DFT results

Q: What does PBE give for orthorhombic Ta<sub>2</sub>AsP [Imm2]?
A: The cell volume (8 atoms) is 133.8 Å³.